crystal; space group; case; method; remark; result; experimental value
Cd3Te2S; P3m1; Cr on Cd's site; r²SCAN+rVV10, against HSE06's band edges; -; "donor energy level below the bottom of the conduction band 0.52 eV; trap depth of the deepest defect level, relative to the nearest band edge 0.48 eV"; -
NbS3; #14; -; r²SCAN+rVV10; -; "hull distance 21 meV/atom; cohesive energy per atom 4.95 eV atom⁻¹; mass per unit volume 4.09 g/cm³"; NbS3 (distorted ZrSe3 type, P-1): density = 4.143 g/cm³
Co2Pd3Ni4; C2/m; -; PET-OMat-S (machine-learned potential); -; softest optical mode frequency at q = 0 (negative if unstable) 123.8 cm-1; -
BaGaNaS3; #62; -; r²SCAN shifted to the HSE06 gap; -; "direct absorption edge (α = 1 μm⁻¹) 4.10 eV; calculated absorption onset relative to the band gap 0.54 eV; direct absorption edge (α = 10 μm⁻¹) 4.47 eV; direct absorption coefficient at 589 nm 0.00 per μm; photovoltaic efficiency limit of a 0.5 μm film from direct optical transitions 0.1 %"; -
Au2NiO6Zn; #15; -; r²SCAN+U; -; "Ni-site μ_spin magnitude (incl. SOC) 1.39 μB; net spin moment μ_S from a spin-orbit calculation 0.07 μB per formula unit"; -
B2NiO4; #15; -; r²SCAN+U; -; "average Ni Bader charge 1.39 e; average B Bader charge 2.43 e; average O Bader charge -1.56 e"; -
Ca2Cu2GaMg3; #8; -; r2SCAN; -; density of states at the Fermi level 0.34 per eV per atom; -
C2Nb3ScSn2; #156; -; r2SCAN; -; density of states at the Fermi level 0.40 per eV per atom; -
CsMgScTe3; #63; -; r²SCAN+rVV10; -; "minimum magnesium–tellurium bond distance d_min 2.73 angstrom; minimum scandium–tellurium bond distance d_min 2.99 angstrom; minimum cesium–tellurium bond distance d_min 3.80 angstrom"; -
FInMoO4; #12; -; r2SCAN; -; bulk modulus under hydrostatic loading 18.8 GPa; -
AgAuCaLa; #216; -; r2SCAN; -; "real part of the dielectric function at 633 nm -4.5; ε_2 at 633 nm 12"; -
Al5Ir2; #194; -; r2SCAN; -; "real part of the dielectric function at 633 nm 10; ε_2 at 633 nm 19"; -
F2OTe; #4; -; r²SCAN+rVV10 and r²SCAN; -; elastic modulus c46 -5.6 GPa; -
La4S2SbSn; #10; -; r²SCAN+rVV10; -; "average La Bader charge 1.57 e; average Sn Bader charge -1.70 e; average Sb Bader charge -1.63 e; average S Bader charge -1.48 e"; -
Np(PO4)Cl; C2/m; -; r2SCAN; -; "hole mass along the b-axis 6.0 m_0; hole effective mass at 9° from [101] 7.9 m_0; hole effective mass at 15° from [10−1] 26 m_0"; -
CoU; #199; -; r²SCAN, quasi-harmonic to first order; -; "direction-averaged linear expansion coefficient α_L(300 K) computed with the r2SCAN functional 8.8 ×10⁻⁶ K⁻¹; mean α_L (r²SCAN, 300–1000 K) 9.0 ×10⁻⁶ K⁻¹; r2SCAN-calculated mean Grüneisen constant at room temperature 2.07; r2SCAN thermal pressure coefficient at room temperature 5.54 MPa/K"; -
Co2TiZn; #123; -; r2SCAN; -; (ρλ)_max (worst transport axis) 113 ×10⁻¹⁶ Ω m²; -
Mn3Ni2Pd3Pt2; #99; -; HSE06; doubtful: it relaxed to a cell whose proportions differ from the given one's by over 8%; enthalpy of formation -0.39 eV atom⁻¹; -
Cs2O19Si8Zn2; #5; -; r2SCAN; -; "hull distance 9 meV/atom; cohesive energy per atom 5.86 eV atom⁻¹; mass per unit volume 3.52 g/cm³"; -
NiIr2; P-3m1; -; r²SCAN + spin-orbit coupling; -; Ni orbital moment for magnetization along the c axis 0.055 μB; -
Sc2Se3; #70; vacancy on the selenium sublattice (V(Se)), site 16e, (x, y, z) = (0.37, 0.12, 0.12), μ limit with the lowest defect E_form; r²SCAN with HSE06 band edges; further charges may be stable; "formation energy in the +2 charge state with the Fermi level at the valence band maximum -0.56 eV; formation energy in the +1 charge state with the Fermi level at the valence band maximum 0.83 eV; formation energy in the 0 charge state with the Fermi level at the valence band maximum 2.27 eV"; -
O6PbTi2; #162; -; B3LYP; -; "calculated direct gap E_g^dir 3.02 eV; calculated fundamental gap including spin–orbit effects 2.63 eV; mass per unit volume 6.34 g/cm³; decomposition energy (negative if stable) 66 meV/atom"; -
Cs3SO4Cl; P-43m; -; PBEsol; -; enthalpy of formation -1.88 eV atom⁻¹; -
AsMg2N3; #36; lithium incorporated on the magnesium sublattice (Li(Mg)); r²SCAN with HSE06 band edges; further charges may be stable; full width at half maximum of the emission band at room temperature for electron capture at charge 0 0.58 eV; -